* Ni5Ga (C2/m): r2SCAN with spin–orbit coupling hardness parameter κ 2.03, upper limit of the energy product 36 kJ/m³, spin-only saturation magnetization μ₀M_s 0.42 T
* orthorhombic CaTiO3 (100)/rhombohedral BiAlO3 (11-20) heterojunction: r2SCAN+rVV10 with HSE06 band edges valence band discontinuity ΔEv (positive if higher in CaTiO3) -0.53 eV
* tetragonal ZnGeP2 (100)/orthorhombic CaMnO3 (010) junction: r2SCAN+rVV10 work of separation 1.78 J/m^2, shortest nearest-neighbour distance across the interface 1.86 Å, interface dipole Δ -1.88 eV
* Fe2Ni7 (P-62m), -1.2% biaxial strain in the (10-10) plane: DFT-r2SCAN net magnetization 1.15 μB per atom